Calculated properties

Task: estimate the PBE0 result for C on O's site next to interstitial F in alpha-quartz SiO2 (space group P3221) (remark: C_O–F_i(-3) can rearrange into a lower defect; C_O–F_i(-3) may not be converged; C_O–F_i can rearrange into a lower defect; F_i can rearrange into a lower defect).
Answer: binding energy (positive if they attract) (C_O(-2) + F_i(-1) → C_O–F_i(-3)) -0.84 eV